Computed values

According to r2SCAN, Ba2SrZn (P4/mmm, no. 123) has a unit cell volume of 189.5 Å³ and a number of formula units Z of 1. At the PBE+D3(BJ) level, Nb2Sn2S3Se5 (P3m1) shows a unit cell volume of 259.2 Å³, a number of formula units Z of 1 and a volume per atom of 21.60 Å³. According to r2SCAN, Cu2MnF6 (P21/c, no. 14) has a unit cell volume of 212.6 Å³ and a number of formula units Z of 2. At the r2SCAN+U level, Cr5VO10 (P-1) shows a unit cell volume of 158.7 Å³, a number of atoms in the cell of 16 and a volume per atom of 9.920 Å³. According to MS1, ordered Sc0.6In0.2Ga0.2N (R3m, no. 160) has a unit cell volume (hexagonal axes, 30 atoms) of 341.7 Å³. At the MACE-MPA-0+D3(BJ) (machine-learned potential) level, Ga6TeSe2S3 (P3m1) shows a unit cell volume (12 atoms) of 289.1 Å³ and a volume per atom of 24.10 Å³. According to PBEsol, InAlPAs (R3m, no. 160) has a unit cell volume (hexagonal axes) of 289.3 Å³ and a number of formula units Z of 3. According to r2SCAN, CrCl2 (Pnnm, no. 58) has a unit cell volume of 139.1 Å³ and a number of atoms in the cell of 6. According to r2SCAN, NbVB2 (Amm2, no. 38) has a unit cell volume of 82.15 Å³ and a number of formula units Z of 2. At the r2SCAN+rVV10 level, KZnSb (P63/mmc, no. 194) shows a unit cell volume (Z = 2) of 182.5 Å³. According to r2SCAN+D3(BJ)+SOC, famatinite Cu3SbS4 (I-42m) has a unit cell volume of 304.0 Å³ and a number of atoms in the cell of 16. At the r2SCAN level, austinite CaZn(AsO4)(OH) shows a unit cell volume of 400.7 Å³, a number of atoms in the cell of 36 and a volume per atom of 11.13 Å³. According to PBE, InGaSc2Al4O12 (P-1, no. 2) has a unit cell volume of 215.2 Å³, a number of formula units Z of 1 and a volume per atom of 10.76 Å³. At the PBE level, LaMnSn2 (Cmcm, no. 63) shows a unit cell volume of 812.8 Å³, a number of formula units Z of 8 and a volume per atom of 25.40 Å³. At the SG4 level, Cu4CdHgSi2O8 (Pm, no. 6) shows a unit cell volume of 188.8 Å³ and a number of formula units Z of 1. According to PBEsol, CdZnSeTe (P3m1) has a unit cell volume of 112.3 Å³ and a number of formula units Z of 1. According to PET-MAD-S 1.6 (machine-learned potential), AgInSn (I4mm, no. 107) has a unit cell volume of 136.3 Å³ and a number of atoms in the cell of 6. According to SevenNet-l3i5 (machine-learned potential), RbIBr2 (P63/mmc, no. 194) has a unit cell volume of 444.3 Å³, a number of formula units Z of 2 and a volume per atom of 55.53 Å³. At the vdW-DF-C09 level, ordered Sr0.75Ca0.25S (Cmmm, no. 65) shows a unit cell volume of 411.9 Å³, a number of atoms in the cell of 16 and a volume per atom of 25.75 Å³. At the LDA level, ZnPbSSe (R3m, no. 160) shows a unit cell volume (hexagonal axes) of 253.5 Å³ and a number of atoms in the cell of 12. At the PBE level, Ag2CuClBr2 (P3m1) shows a unit cell volume (6 atoms) of 132.7 Å³. At the r2SCAN level, YIn2AlN4 (I-4) shows a unit cell volume of 235.3 Å³, a number of atoms in the cell of 16 and a volume per atom of 14.71 Å³. According to SevenNet-l3i5 (machine-learned potential), PdNiAg2Sn4 (P-3m1, no. 164) has a unit cell volume (8 atoms) of 172.4 Å³. At the r2SCAN level, CaMg2Bi2 (P-3m1, no. 164) shows a unit cell volume of 150.4 Å³ and a number of formula units Z of 1. At the r2SCAN level, Bi12NiO20 (I23, no. 197) shows a unit cell volume of 1054 Å³ and a number of formula units Z of 2. At the r2SCAN level, Hf5MoC4N2 (C2/m, no. 12) shows a unit cell volume of 282.7 Å³, a number of atoms in the cell of 24 and a volume per atom of 11.78 Å³. At the HSE06+D3(BJ) level, LiHgI3 (C2/m) shows a unit cell volume (20 atoms) of 682.8 Å³. According to PBEsol, AgGa3As2Te2 (P-4m2, no. 115) has a unit cell volume of 209.2 Å³ and a number of formula units Z of 1. According to PBEsol, AgI (F-43m, no. 216) has a unit cell volume of 268.1 Å³ and a number of formula units Z of 4. According to r2SCAN, BeCu2SiS4 (I-42m) has a unit cell volume of 265.5 Å³ and a number of atoms in the cell of 16. According to r2SCAN-L, WMn2Ge (P4/mmm, no. 123) has a unit cell volume (Z = 1) of 50.88 Å³ and a volume per atom of 12.72 Å³. According to r2SCAN, AlB4N5 (I-4, no. 82) has a unit cell volume (Z = 2) of 134.0 Å³.